First-principles data

ilmenite nickel titanium trioxide, R3̄ configuration, 25% heteroatomic pairs by r2SCAN meta-GGA → max. atomic spin moment m_s 1.643 μ_B [experiment: NiTiO3 (ilmenite, R-3): ordered moment 2.25 μB (for Ni)]
hexagonal gadolinium sesquioxide, +1.5% biaxial strain in (101̄0), no Poisson relaxation by SOGGA11 → max. atomic spin moment m_s 6.780 μ_B, E(ε) − E(0) 3.886 meV atom⁻¹, average in-plane stress (σ_xx + σ_yy)/2 (tensile > 0) 3.522 GPa
CeAg₃Sb₂ (P3̄m1) by r2SCAN+SOC → max. atomic spin moment m_s 0.966 μ_B, maximum absolute local orbital moment 0.211 μ_B
V₂GaS₄ (I4₁/amd), uniaxial [110] strain of +2%, laterally clamped by HSE06 hybrid DFT → max. atomic spin moment m_s 2.087 μ_B
VGaF₆ (R3̄), biaxially strained by +1.5% in the (0001) plane by PBEsol+U+SOC → max. atomic spin moment m_s 1.885 μ_B, maximum absolute local orbital moment 0.047 μ_B
PbSc2RuO6 (R3), +2% biaxial strain in the (0001) plane by r2SCAN meta-GGA → max. atomic spin moment m_s 1.293 μ_B, E(ε) − E(0) 8.067 meV atom⁻¹, average in-plane stress (σ_xx + σ_yy)/2 (tensile > 0) 5.105 GPa
Mg₂V₂I₃Br₅ (Cm) by vdW-DF-cx (remark: not the ground state) → max. atomic spin moment m_s 2.612 μ_B
NiSiO3 (R-3) by DFT (PBEsol) → max. atomic spin moment m_s 1.573 μ_B
cobalt metastannate (R3̄), -1% strain applied along the [0001] axis by BEEF-vdW → max. atomic spin moment m_s 2.615 μ_B, E(ε) − E(0) 0.652 meV atom⁻¹, uniaxial stress (+ tensile, − compressive) -1.532 GPa
Ti₃Au₂In (P4/mmm), at 4 gigapascals by r2SCAN-L (remark: doubtful) → max. atomic spin moment m_s 0.677 μ_B
Ga2Ge2O7 (P21/c), Cr substituting for Ge, 1 in 8 by r2SCAN meta-GGA (remark: doubtful: two programs disagree under PBEsol) → max. atomic spin moment m_s 1.566 μ_B
Li₂ReBr₆ (R3̄) by HSE06 hybrid DFT (remark: not the ground state) → max. atomic spin moment m_s 2.285 μ_B